Task: estimate the HISS+SOC result for trigonal ZnBaOSe in P3m1.
Answer: unit-cell volume (4 atoms) 91.23 Å³ and volume per atom 22.81 Å³